Computed values

Within r2SCAN meta-GGA, Ti3Ni4Al in P4/mmm is found to have a volume of the unit cell (8 atoms) of 103.9 Å³ and a volume per atom of 12.99 Å³.
Within PET-OMAD-S (machine-learned potential), ordered GeS₀.₅Se₀.₅ in P4/mmm, no. 123 is found to have a conventional cell volume of 81.13 Å³ and a number of atoms in the cell of 4.
Within r2SCAN+SOC, Ge₃Mo₈Si in P422, no. 89 is found to have a volume of the conventional unit cell of 180.9 Å³ and a number of formula units Z of 1.
Within DFT-LDA, Cu3PSe4 in P-43m is found to have a unit cell volume of 157.0 Å³, a number of formula units Z of 1 and a volume per atom of 19.63 Å³.
Pb3SnS4 in R-3m was studied in BEEF-vdW, where its volume of the conventional unit cell (hexagonal axes) equals 654.6 Å³ and its number of formula units Z equals 3.
Within DFT (PBEsol), the sodium copper zirconium telluride NaCuZrTe₃ in Pnma, no. 62 is found to have a volume of the conventional unit cell of 633.1 Å³ and a number of formula units Z of 4.
Within SevenNet-l3i5+D3(BJ) (machine-learned potential), anatase O₂Ti in I4₁/amd, no. 141 is found to have a conventional cell volume of 138.1 Å³ and a number of atoms in the cell of 12.
Within r2SCAN meta-GGA, the zirconium tantalum nitride Zr₅Ta₃N₄ in P4/mmm, no. 123 is found to have a unit cell volume of 177.2 Å³ and a number of atoms in the cell of 12.
Ag₂HgS₃SeSn in Cm, no. 8 was studied in HSE06 hybrid DFT, where its cell volume equals 411.4 Å³, its number of atoms in the cell equals 16 and its volume per atom equals 25.71 Å³.
Within rVV10, CuSnS3 in R-3 is found to have a unit cell volume (hexagonal axes) of 649.8 Å³ and a number of formula units Z of 6.
the strontium zirconium tin oxide Sr₂ZrSnO₆ in P2₁/c, no. 14 was studied in HSE06 hybrid DFT, where its cell volume V equals 269.7 Å³ and its number of formula units Z equals 2.
Within AM05, intermetallic MgAl in Pmma, no. 51 is found to have a volume of the conventional unit cell of 75.37 Å³, a number of atoms in the cell of 4 and a volume per atom of 18.84 Å³.
Within TM, Mg3TiRh4 in P4/mmm is found to have a unit cell volume (8 atoms) of 116.2 Å³.
ordered Si₀.₅Ge₀.₅ in P-6m2, no. 187 was studied in GFN1-xTB (tight binding), where its cell volume equals 185.4 Å³, its number of atoms in the cell equals 8 and its volume per atom equals 23.17 Å³.
Within optB88-vdW, cubic GeTe in Fm-3m is found to have a volume of the conventional unit cell (8 atoms) of 226.2 Å³.
Within DFT (PBE), ordered Ta₀.₅Nb₀.₅B in Pmmn, no. 59 is found to have a unit-cell volume of 91.28 Å³ and a number of atoms in the cell of 8.
Within PW91, intermetallic CsK₂ in P6₃/mmc, no. 194 is found to have a conventional cell volume of 865.5 Å³, a number of atoms in the cell of 12 and a volume per atom of 72.13 Å³.
the barium lead niobium oxide BaPbNb₂O₆ in P4/mmm, no. 123 was studied in DFT (PBEsol), where its unit cell volume equals 133.2 Å³ and its number of formula units Z equals 1.
Within r2SCAN+U, the strontium manganese indium oxide Sr₂MnInO₅ in Ima2, no. 46 is found to have a cell volume of 498.2 Å³, a number of formula units Z of 4 and a volume per atom of 13.84 Å³.
the lead tin telluride Pb₄SnTe₅ in I4/mmm, no. 139 was studied in DFT (PBEsol), where its unit-cell volume (Z = 2) equals 659.7 Å³.
Within DFT-LDA, Ti3CrTe6 in R-3 (remark: doubtful: the run may have ended in a false, metastable or unconverged electronic or spin state) is found to have a unit cell volume (hexagonal axes) of 672.0 Å³, a number of atoms in the cell of 30 and a volume per atom of 22.40 Å³.
Within DFT (PBEsol), intermetallic KLi₂Bi in Pmmn, no. 59 is found to have a cell volume V of 226.7 Å³ and a number of formula units Z of 2.
Within DFT-LDA, ordered Si₀.₅Ge₀.₂₅Sn₀.₂₅ in P3m1, no. 156 is found to have a conventional cell volume (8 atoms) of 183.3 Å³.
Within r2SCAN+rVV10, CeI₂O in R3m, no. 160 is found to have a volume of the conventional unit cell (hexagonal axes, Z = 3) of 327.0 Å³.